formula & space group & functional & result \\
\hline
NiMoSi & Pnma & PET-OMat-S (machine-learned potential) & unit cell volume 153.2 Å³; number of atoms in the cell 12 \\
purple plague (AuAl2) & Fm-3m & MACE-MPA-0 (machine-learned potential) & cell volume V (Z = 4) 222.6 Å³ \\
Pd₂Pt₃Fe & Pmmm & EAM (force field) & volume of the unit cell (Z = 2) 169.8 Å³; volume per atom 14.15 Å³ \\
TaC & P63/mmc & DFT-LDA & cell volume (4 atoms) 50.57 Å³ \\
Sc₅SiSeS₄ & C2/m & DFT (r2SCAN) & volume of the unit cell (Z = 2) 446.2 Å³ \\
ordered W₀.₇₅Mo₀.₂₅Te₂ & Pm & PBE+D3(BJ) & volume of the unit cell 292.9 Å³; number of atoms in the cell 12 \\
VBa₂O₄ & Fmmm & DFT (r2SCAN) & cell volume V 424.7 Å³; number of formula units Z 4 \\
InTi₃ & Cmcm & PET-OMat-S (machine-learned potential) & unit cell volume (Z = 4) 291.0 Å³ \\